DFT results

r2SCAN run on rhombohedral CdSSeZn (R3m) finished: net moment = 0.0 μB/atom
r²SCAN+U run on tetragonal CrInO6Sb (P4_2nm) finished: net moment = 0.2 μB/atom
r2SCAN run on V2Ni3Ga (Cmmm) finished: net moment = 0.7 μB/atom
r²SCAN+U run on monoclinic HgO8P2Pu (C2/m) finished: net moment = 0.3 μB/atom
r2SCAN run on triclinic FeN3NpRb (P-1) finished: net moment = 0.0 μB/atom
r2SCAN run on BaLaTi2N4 (P4mm) finished: net moment = 0.0 μB/atom
r²SCAN+U run on trigonal O6PuRuSr (P-31c) finished: net moment = 0.0 μB/atom
r2SCAN run on orthorhombic CaGeMgO4 (Pnma) finished: net moment = 0.0 μB/atom
r2SCAN run on V2MoCo (P4/mmm) finished: net moment = 0.3 μB/atom
vdW-DF3-opt2 run on 1T-zirconium diselenide (P-3m1) finished: net moment = 0.0 μB/atom
PBEsol run on monoclinic Co3FePt (P2_1/m), at 8 GPa finished: net moment = 1.6 μB/atom
r²SCAN+rVV10 run on monoclinic Br4F2OsTl2 (C2/m) finished: net moment = 0.0 μB/atom